{"formula": "AlPdCa", "sg": "Pnma, no. 62", "xc": "DFT (r2SCAN)", "reflectivity at 450 nm [%]": 60, "reflectivity at 550 nm [%]": 57, "reflectivity at 633 nm [%]": 63, "reflectivity at 650 nm [%]": 64}
{"formula": "Ba2GaGeAs", "sg": "Pmmn", "xc": "r2SCAN+rVV10", "electronic DOS at the Fermi energy [per eV per atom]": 0.063}
{"formula": "Nb3WS8", "sg": "R3m", "xc": "PBEsol+SOC", "density of states N(E) averaged over approximately E_F ± 0.4 eV [states/eV per atom]": 0.575}
{"formula": "yttrium sesquicarbide (100) [I-43d] deposited on magnesium oxide (100) [Fm-3m]", "xc": "r2SCAN+rVV10", "remark": "this method failed a lab check: work of separation", "work of separation per unit area [J/m2]": 0.725}
{"formula": "Suzuki-type CdNa6Cl8", "case": "indium incorporated on the cadmium sublattice (In(Cd))", "xc": "r2SCAN with HSE06 band edges", "remark": "further charges may be stable", "ZPL energy for hole capture by the -1 charge state [eV]": 3.78, "lattice reorganization energy λ (h⁺ capture, initial q = -1) [eV]": 1.38, "average phonon energy ⟨ħω⟩ for hole trapping at a defect of charge -1 [meV]": 20, "HR factor S, lower limit (h⁺ capture, charge state -1)": 69.1, "classical barrier for nonradiative hole capture in charge state -1 [eV]": 1.05, "emission peak energy for radiative hole capture in charge state -1 [eV]": 2.40}
{"formula": "HfBa2O4", "sg": "I4/mmm, no. 139", "xc": "r2SCAN0", "ΔH_f [eV atom⁻¹]": -3.46}
{"formula": "Ti2In2O7", "sg": "C2/m, no. 12", "case": "-3% equibiaxial strain in (001)", "xc": "HLE17", "computed E_gap [eV]": 3.38}
{"formula": "eta-Mn3N2", "sg": "I4/mmm, no. 139", "xc": "DFT (r2SCAN)", "(ρλ)_max (worst transport axis) [×10⁻¹⁶ Ω m²]": 52.6}